Computed values

Formula  Symmetry  Method  Titanium 3d occupation number per atom  Occupied Ti 3d band centre relative to EF [eV]  Iridium 5d occupation number per atom  Occupied Ir 5d band centre relative to EF [eV]  Zinc 3d occupation number per atom  Occupied Zn 3d band centre relative to EF [eV]
TiIr₂Zn  Fm-3m  r²SCAN  2.9  -3.49  8.1  -3.70  10  -7.74